Simulation summary

At the DFT (r2SCAN) level, Sc35GeN32 [No. 99] shows a magnetic moment per formula unit of 0.00 μB.
At the r²SCAN+rVV10 level, Sr3Ag2 [R-3] shows a magnetic moment per formula unit of 0.00 μB.
According to DFT (r2SCAN), LaPdSbO6 [No. 149] has a magnetic moment per formula unit of 0.00 μB.
At the DFT (r2SCAN) level, MgSb2 [No. 164] shows a magnetic moment per formula unit of 0.00 μB.
According to optPBE-vdW, Cr4AgCdSe8 [F-43m] has a magnetic moment per formula unit of 11.10 μB.
According to DFT (r2SCAN), Sc5Co2In4 [No. 55] has a magnetic moment per formula unit of 0.00 μB.
At the DFT (PBE) level, MoRhCo2 [P3m1] (remark: another spin order may be lower) shows a magnetic moment per formula unit of 3.06 μB.
According to r²SCAN+U, Cs2V5O13 [No. 107] has a magnetic moment per formula unit of 0.00 μB.